CuU3O10 (space group P-1), at 600 K; r2SCAN; cubic anharmonicity of the forces at classical thermal amplitudes as a percentage of the harmonic term: 23; percentage contribution of four-phonon processes to the scattering of heat-carrying phonons: 18; percentage contribution of tunneling to thermal conductivity: 22
BiYSe3 (space group P21/m, no. 11), for T = 300 K; r2SCAN+rVV10; cubic anharmonicity of the forces at classical thermal amplitudes as a percentage of the harmonic term: 20; percentage contribution of four-phonon processes to the scattering of heat-carrying phonons: 8; percentage contribution of tunneling to thermal conductivity: 7
MnMgSiO4 (space group Pnma, no. 62), for T = 600 K; r2SCAN+U; cubic anharmonicity of the forces at classical thermal amplitudes as a percentage of the harmonic term: 20; percentage contribution of four-phonon processes to the scattering of heat-carrying phonons: 12; percentage contribution of tunneling to thermal conductivity: 21
CrPS4 (space group C2/m, no. 12), for T = 300 K; r2SCAN+rVV10; cubic anharmonicity of the forces at classical thermal amplitudes as a percentage of the harmonic term: 15; percentage contribution of four-phonon processes to the scattering of heat-carrying phonons: 6; percentage contribution of tunneling to thermal conductivity: 1